Calculated properties

crystal & space group & functional & result \\
\hline
NaNiH$_3$ & No. 221 & r²SCAN & separation of the two highest valence bands in the VBM spin channel 0.00 eV \\
Fr$_2$CrF$_5$ & No. 123 & r²SCAN+U & separation of the two highest valence bands in the VBM spin channel 0.29 eV \\
CuIn2F8 & C2/m & r²SCAN & separation of the two highest valence bands in the VBM spin channel 0.72 eV \\
RbGd$_2$CuSe$_4$ & No. 63 & r²SCAN+rVV10 & separation of the two highest valence bands in the VBM spin channel 0.07 eV \\
NaMnSeS & No. 59 & r²SCAN & separation of the two highest valence bands in the VBM spin channel 0.73 eV \\
BaCu3Ti4O12 & Im-3 & r²SCAN & separation of the two highest valence bands in the VBM spin channel 0.00 eV \\
PbFeNpO$_6$ & No. 163 & r²SCAN+U & separation of the two highest valence bands in the VBM spin channel 0.00 eV \\
CsCaMnBr$_5$ & No. 15 & r²SCAN+U+rVV10 & separation of the two highest valence bands in the VBM spin channel 0.00 eV \\
C$_{12}$H$_{24}$CuN$_{10}$O$_8$ & No. 2 & r²SCAN+rVV10 & separation of the two highest valence bands in the VBM spin channel 0.65 eV; energy spacing ΔE between the α- and β-spin valence-band tops 0.15 eV \\
SrLaMnTiO6 & P1 & r²SCAN+U & separation of the two highest valence bands in the VBM spin channel 0.32 eV \\
GdScS$_3$ & No. 62 & r²SCAN & separation of the two highest valence bands in the VBM spin channel 0.10 eV \\
Rb$_2$NaCoF$_6$ & No. 71 & r²SCAN+U & separation of the two highest valence bands in the VBM spin channel 0.02 eV \\
CsCuF$_5$ & No. 71 & r²SCAN & separation of the two highest valence bands in the VBM spin channel 0.28 eV \\